Simulation summary

When trigonal As3In6P2Sb (space group P31m, No. 157) is calculated with r2SCAN, the unit-cell volume is 342.2 Å³ and the number of atoms in the cell is 12.
When hexagonal tungsten phosphide (space group P63/mmc, No. 194) is calculated with r2SCAN, the unit-cell volume (Z = 2) is 70.59 Å³.
We ran PET-OMAD-S (machine-learned potential) on cubic AsIn4P3 (space group Pm-3m, No. 221) and found that its unit-cell volume is 167.4 Å³ and its number of atoms in the cell is 8.
We ran HSE06 on tetragonal Al4As2NP (space group P-42m, No. 111) and found that its unit-cell volume (8 atoms) is 147.1 Å³.